Mg2AgSn (P21/m)
functional: r²SCAN
plasma frequency: 5.24 eV
root-mean-square Fermi velocity: 9.08 ×10⁵ m/s
λ × ρ_0: 17.3 ×10⁻¹⁶ Ω m²
lowest Drude plasma frequency: 3.63 eV
Drude plasma energy (maximum over directions): 6.15 eV
figure of merit ρλ along the optimal transport axis: 13.7 ×10⁻¹⁶ Ω m²

SrInPuO₆ (P3̄1c)
functional: r²SCAN
density of states effective mass for electrons: 4.3 m_0
CB effective density of states at 300 K: 2.3e+20 cm⁻³
E(next same-spin CB) − E(lowest CB): 0.00 eV
energy distance to the bottom of the conduction band of opposite spin: 0.19 eV
hole eff. mass: 6.7 m_0
valence band DOS mass: 5.4 m_0

a-(ZrO₂)₀.₇₈₂(Y₂O₃)₀.₁₁₇(HfO₂)₀.₁₀₁
functional: r2SCAN+rVV10
remark: a learned potential made the glass; this method failed its lab check; its conductivities tend to be low
Allen–Feldman thermal conductivity κ_AF at T = 100 K: 0.478 W/mK
Allen–Feldman thermal conductivity κ_AF at T = 150 K: 0.679 W/mK
Allen–Feldman thermal conductivity κ_AF at T = 200 K: 0.820 W/mK
Allen–Feldman thermal conductivity κ_AF at T = 250 K: 0.916 W/mK
Allen–Feldman thermal conductivity κ_AF at T = 400 K: 1.06 W/mK
Allen–Feldman thermal conductivity κ_AF at T = 500 K: 1.11 W/mK

Y3ZrPd12 (P4/mmm)
functional: r²SCAN
Im ε_inter at ħω = 3 eV: 22
Im ε_inter at ħω = 5 eV: 10

C3HBrTe3 (P21/c), at 4 GPa
functional: HSE06+D3(BJ)
calculated smallest valence-to-conduction band gap at the same k-point: 1.407 eV

Sr₂Pd₄SnGe₃ (P4̄m2)
functional: r²SCAN
calculated E_gap: 0.00 eV

Ba₂MgGa₂As₄ (C2/m)
functional: r2SCAN+rVV10
effective hole mass along a direction tilted 6° from the c axis: 0.22 m_0
m_h* (6° from a*): 3.3 m_0
hole effective mass along b: 4.4 m_0

Rb₅Cd₂Tl₁₁ (Amm2)
functional: r²SCAN
G-modulus: 7.4 GPa
Young's modulus (Y): 18.9 GPa
Poisson's ratio: 0.28
crystallographic density D_x: 7.28 g cm⁻³
bulk modulus: 14.1 GPa
A^U: 0.55

CuGa2O4 (I41/amd)
functional: r2SCAN+U
calculated E_gap: 1.53 eV
expt.: CuGa2O4 (amorphous): optical gap = 3.59 eV (film, as-deposited by RF sputtering, not crystallized, Tauc plot)

ZnGaAlSe₄ (I4̄)
functional: r²SCAN
bulk modulus: 44 GPa

C₃H₁₀N₁₀O (P1̄)
functional: r2SCAN+rVV10
single-crystal elastic constant C44: 8.2 GPa
single-crystal elastic constant C55: 8.1 GPa
single-crystal elastic constant C66: 7.6 GPa
single-crystal elastic constant C14: -0.8 GPa
single-crystal elastic constant C15: -2.1 GPa
single-crystal elastic constant C16: 0.1 GPa

Ti₃GaC (P2/m)
functional: r²SCAN
average imaginary part of the interband relative permittivity (800–2500 nm): 24

In₀.₃₁₂₅Al₀.₁₂₅Ga₀.₅₆₂₅N/Ga₀.₆₈₇₅Al₀.₃₁₂₅N heterostructure, pseudomorphic on ZnO(0001)
functional: HSE06 + spin-orbit coupling
calculated E_g(Ga0.6875Al0.3125N): 3.55 eV

(101̄0)-oriented Y₃PtIn₃Sn₂ surface (P6̄2m), 13.0 Å thick film
functional: optPBE-vdW
remark: doubtful: it includes the strain energy of another functional's geometry
surface energy γ: 0.69 J m-2

Zn₁₂Bi (I4/mmm)
functional: r²SCAN
mean Bader charge on zinc atoms: -0.02 e
mean Bader charge on bismuth atoms: 0.29 e

BaHf2O5 (C2/m), K on Ba's site, site 2a at 0 0 0
functional: DD-RSH-CAM
remark: further charges may be stable
(0/-1) charge transition level above the VBM: 1.94 eV
(0/-1) charge transition level below the CBM: 4.56 eV